LuPd3Au (space group P-1, no. 2) was studied in r2SCAN, where its cell volume (10 atoms) equals 170.3 Å³. YMoSe3 (space group P3m1) was studied in PBE+D3(BJ), where its volume of the conventional unit cell equals 128.0 Å³, its number of formula units Z equals 1 and its volume per atom equals 25.60 Å³. Within LDA, zinc-blende SnGe is found to have a conventional cell volume of 225.2 Å³ and a number of atoms in the cell of 8. Ti2ZnAl (space group P4/mmm, no. 123) was studied in PBEsol, where its unit-cell volume equals 61.06 Å³ and its number of formula units Z equals 1.